Simulation summary

With DFT-PBEsol, we obtain for LuPdSn (space group P-62m, No. 189) a shear modulus of 36 GPa and a Young's modulus of 98 GPa.
With r²SCAN and r²SCAN+rVV10, we obtain for CsTbSiS4 (space group P212121, No. 19) a na of 2.162, a refractive index for polarisation parallel to the b-axis of 2.121 and a refractive index nc (E ∥ c) of 1.953.
With r²SCAN+rVV10, we obtain for KLiZnCl4 (space group P21/m, No. 11) a mean net atomic charge of K from Bader analysis of 0.88 e, a mean net atomic charge of Li from Bader analysis of 0.91 e, a mean net atomic charge of Zn from Bader analysis of 1.15 e and a mean net atomic charge of Cl from Bader analysis of -0.74 e.
Calculations on tetragonal rutile vanadium(IV) oxide (+3% shear strain between [001] and [100]) with PBEsol+DMFT yield a max. long-lived d moment (PM state) of 0.659 Bohr magnetons, a largest instantaneous d-shell moment m_inst of 1.573 Bohr magnetons and a mass enhancement m*/m of 2.037.
With HSE12s, we obtain for the (110) surface of BaZrWN4 (space group P21/m) (8.0 Å film) (remark: doubtful: the cells may differ in a second way, such as a distortion that only some of them made, so their differences needn't come from the stated change) a CBM depth below vacuum of 1.5 eV.
With DFT-HSE06, we obtain for SrCu2F8 (space group I422) a calculated minimum direct band gap of 4.10 eV and a calculated SOC-corrected band gap of 3.95 eV.
Calculations on the Dy2Co(SO4)2(TeO3)2 (010) surface (space group P-1, No. 2) (O termination above O and OTe) with r²SCAN+U yield a surface energy σ of 0.4 J m-2.
Calculations on Ba2LaZrO6 (space group C2/m) (-2.4% uniaxial strain along [010]) with DFT-PBEsol yield a DOS within ~0.2 eV of EF of 0.941 states/eV per atom, a ΔE vs. the undeformed cell of 3.748 meV atom⁻¹ and a uniaxial stress (tension positive) of -3.128 GPa.
Measurements on CeO2 (Fm-3m) find a band gap of 3.2 eV (bulk). With optPBE-vdW, we obtain for ceria (cerium(IV) oxide) a calculated Eg of 1.8 eV.
Calculations on B-site Si (SiB) in BPS4 (boron thiophosphate) (space group I222, No. 23) with r²SCAN+rVV10 with HSE06 band edges yield a trap level Et − Ev (+/0) of 2.09 eV, a trap depth Ec − Et (+/0) of 1.00 eV, a trap level Et − Ev (0/−) of 2.26 eV and a trap depth Ec − Et (0/−) of 0.83 eV.
Calculations on Sn3As4 (space group P-43m) (temperature: 300) with DFT-r2SCAN yield a lattice contribution to the thermal conductivity at 300 K, maximized over direction (Boltzmann equation, r2SCAN functional) of 9.81 W/(m K), a mean κ_lat at 300 K with no phonon–isotope scattering (r2SCAN phonon BTE) of 10.20 W/(m K), a r2SCAN BTE 4ph share of heat-carrying phonon scattering at T = 300 K of 9.1 %, a r2SCAN BTE mean free path Λ50 at 50% thermal conductivity accumulation at 300 K of 69.1 nm, a κL along a at 300 K (BTE, r2SCAN) of 9.81 W/(m K) and a lattice thermal cond. κ_latt ∥ b (T = 300 K, r2SCAN, Boltzmann eq.) of 9.81 W/(m K).
Calculations on Sr2Ag5Zn4 (space group Fmmm) with DFT-r2SCAN yield a bare plasma frequency ωpl of 4.64 eV, a root-mean-square Fermi velocity of 6.72 ×10⁵ m/s, a product of electrical resistivity ρ and carrier mean free path λ of 17.1 ×10⁻¹⁶ Ω m², a plasma frequency along the direction where it is lowest of 4.22 eV, a maximum Drude plasma frequency of 5.12 eV and a ρλ product along the best axis of 13.9 ×10⁻¹⁶ Ω m².
With DFT-r2SCAN, we obtain for the (010) facet of CaTaO2N (calcium tantalum oxynitride) (space group Pmc21, No. 26) a surface ionization potential of 5.4 eV.
Calculations on Ti2RuSi (space group Cmc21) with DFT-r2SCAN yield a net magnetic moment μ of 0.0 μB per atom.
With DFT-r2SCAN, we obtain for SbInO3 (space group R3c, No. 161) (remark: doubtful) a wavenumber of the lowest-lying optical phonon at the Brillouin zone centre (negative if imaginary) of 31.46 cm^-1, an average ε∞ of 4.095, a zero-frequency electronic refractive index (directional average) of 2.024 and a ne − no of -0.066.
With r²SCAN0, we obtain for Sr16HgZr7O32 (space group P-1, No. 2) (remark: the magnetic order is undecided) a largest atomic magnetic moment of 0.49 Bohr magnetons and a Js of 0.03 T.